Formula & Symmetry & Functional & Result \\
\hline
monoclinic SnZrS$_2$Se$_2$ & Cc, No. 9 & DFT-PBEsol & cell volume (Z = 4) 586.3 Å³ \\
cubic SnNiCuSc & F$\bar{4}$3m, No. 216 & WC & cell volume V (16 atoms) 244.0 Å³ \\
Cu4ZrSe4 & I-42m & DFT-HSE06 & unit cell volume (Z = 2) 385.6 Å³ \\
Si40C39 & I-4 & DFT-r2SCAN & volume of the conventional unit cell (Z = 2) 1650 Å³ \\
La2Ir5PtCd & Cm & DFT-PBEsol & cell volume V (Z = 2) 341.3 Å³ \\
Ag2CdGeTe4 & I-4 & DFT-r2SCAN & cell volume V (Z = 2) 516.8 Å³; volume per atom 32.30 Å³ \\
monoclinic Al$_3$Pt$_2$V & C2/m, No. 12 & DFT-r2SCAN & conventional cell volume (Z = 2) 174.5 Å³ \\
hexagonal SnMo$_4$GeC$_2$ & P$\bar{6}$m2, No. 187 & PET-MAD-S 1.6 (machine-learned potential) & volume of the unit cell 111.8 Å³; number of formula units Z 1 \\